First-principles data

* orthorhombic CaI4Li2 [Cmmm]: r²SCAN harmonic mean of the directional hole effective masses 0.738 m0
* orthorhombic BaLaNiSe3 [Cmcm]: r2SCAN+rVV10 electron DOS effective mass 2.2 m0, CB effective density of states at room temperature 8e+19 cm⁻³, energy of the next same-spin conduction band above the lowest conduction band 0.00 eV, m_h* 1.8 m0, m*_DOS,h 1.8 m0, N_v at room temperature 6.1e+19 cm⁻³
* tetragonal CaLaNO [P4/mmm], mobile electrons: HSE06+SOC absolute Seebeck coefficient S(T = 900 K) at doping level N = 1e+18 cm⁻³ -518 uV/K, absolute Seebeck coefficient S(T = 900 K) at doping level N = 1e+19 cm⁻³ -361 uV/K, absolute Seebeck coefficient S(T = 900 K) at doping level N = 1e+20 cm⁻³ -184 uV/K, absolute Seebeck coefficient S(T = 900 K) at doping level N = 1e+21 cm⁻³ -85 uV/K
* beta-lithium orthophosphate, carbon atom occupying an oxygen lattice site, site 4b at 0.21 0.69 0.4: r2SCAN with HSE06 band edges zero-phonon transition energy for hole capture by the q = -1 defect 4.91 eV, lattice reorganization energy λ (h⁺ capture, initial q = -1) 1.36 eV, average vibrational quantum for hole capture by a center of charge -1 87 meV, HR factor S, lower limit (h⁺ capture, charge state -1) 15.7, classical nonradiative hole-trapping barrier (defect charge -1 before capture) 2.30 eV, PL band maximum ħω_max for radiative capture of a VBM hole in charge state -1 3.54 eV
* monoclinic Ag4AuSb [Pm]: r²SCAN enthalpy of formation 0.0 eV atom⁻¹
* cubic FeNi7 [Fm-3m]: PBEsol B_0 229 GPa
* cubic aluminium monoselenide (AlSe) [Fm-3m]: HSE06 (remark: without LO-TO splitting) highest-frequency Γ mode without LO–TO splitting 122 1/cm
* cubic BaHg3O12Ru2Sc2 [Pn-3]: r2SCAN+rVV10 enthalpy of formation -1.9 eV atom⁻¹